Within HSE06, Pd substituting for Si in akimotoite (MgSiO3) (R-3) (1 in 14) is found to have a lattice constant a of 4.754 Å, a lattice constant c of 13.58 Å, a mean distance from the doped site to its 6 nearest neighbours of 1.954 Å and a change in volume per atom of 1.407 %.
As on Se's site in PtTeSe4 (C2/m) (site 4i at 0.38 0 0.09, in the growth that favours it most) was studied in r2SCAN+rVV10 with HSE06 band edges, where its formation energy with Fermi level at valence band top (charge 0) equals 0.66 eV and its formation energy with Fermi level at valence band top (charge -1) equals 0.67 eV.
the Pd-Al compound Pd<sub>8</sub>Al<sub>21</sub> (I4<sub>1</sub>/a, #88) was studied in r²SCAN (remark: metallic, and in good metals electrons carry most of the heat), where its bulk over shear modulus equals 2.14, its longitudinal sound speed equals 6.24 km/s, its transverse sound speed equals 3.35 km/s, its mean sound speed equals 3.74 km/s, its Debye temperature equals 447 K and its minimum lattice thermal conductivity equals 1.2 W/(m K).
Within HSE06, Ga<sub>3</sub>AlBAs<sub>5</sub> (R3m, #160) (in the unit cell of Ga<sub>3</sub>AlBP<sub>5</sub>) is found to have a theoretical smallest direct gap of 0.963 eV.
Ca<sub>6</sub>Ag<sub>2</sub>P (calcium silver phosphide) (P2<sub>1</sub>/c, #14) was studied in r²SCAN, where its states at the Fermi level equals 0.47 per eV per atom.
Within r2SCAN+U, CoTi(PO4)2 (P1) is found to have an energy above hull of 22 meV/atom and a density of 3.40 g/cm³.
Within HSE06, a vacancy–B defect pair (V<sub>N</sub>–B<sub>Si</sub>) in beta-Si<sub>3</sub>N<sub>4</sub> (P6<sub>3</sub>/m, #176) (remark: B_Si–v_N(-4) can rearrange into a lower defect; the host may rearrange around B_Si–v_N(-4); B_Si–v_N(-4) may not be converged) is found to have a net spin moment (charge -4) of 0 μB.
Within r2SCAN+U, Rb<sub>3</sub>MoF<sub>6</sub> (rubidium molybdenum fluoride) (P2<sub>1</sub>/c, #14) is found to have a mean Bader basin volume (Rb) of 26.4 Å³, a mean Bader basin volume (Mo) of 12.9 Å³ and a mean Bader basin volume (F) of 17.2 Å³.
Within r2SCAN+U, RbV(SO<sub>4</sub>)<sub>2</sub> (P-3, #147) is found to have a nearest neighbours (S–O) of 1.45 Å, a nearest neighbours (V–O) of 2.01 Å and a nearest neighbours (Rb–O) of 2.99 Å.
Within r2SCAN+rVV10, Rb<sub>5</sub>CmO<sub>4</sub> (Pmmn, #59) is found to have a sizes of spin moments (with spin-orbit coupling, Cm) of 5.93 μB.
Within r2SCAN+rVV10, Y3SnSe2 (C2/c) is found to have a field gradient Vzz (Sn) of -1.15 ×10²¹ V/m² and a field gradient's asymmetry (Sn) of 0.48.
Within HSEsol, hexagonal NiS is found to have an isotropic shear modulus of 58.0 GPa, an isotropic Young's modulus of 150 GPa, an isotropic Poisson's ratio of 0.291, an elastic constant C11 of 205 GPa, an elastic constant C12 of 83.8 GPa and an elastic constant C13 of 76.6 GPa.
Within r2SCAN+rVV10, C9H14O2 (P21) is found to have an energy above hull of 128 meV/atom, a cohesive energy of 4.57 eV/atom and a density of 1.29 g/cm³.
HgGeI<sub>2</sub> (R3m, #160) was studied in r2SCAN+rVV10, where its field gradient Vzz (Ge) equals 0.54 ×10²¹ V/m², its field gradient's asymmetry (Ge) equals 0.00, its quadrupole coupling size (Ge) equals 2.56 MHz and its highest NQR line (Ge) equals 0.427 MHz.
Within r²SCAN, Zr3Ta (Pmmn) is found to have a states at the Fermi level of 0.86 per eV per atom.
RbAg2Br2Cl (P21/m) was studied in r2SCAN+rVV10 shifted to the HSE06 gap, where its refractive index at long wavelengths equals 1.89, its electronic permittivity equals 3.59, its refractive index at 589 nm equals 1.95, its birefringence at long wavelengths equals 0.035, its birefringence at 589 nm equals 0.052 and its Abbe number equals 18.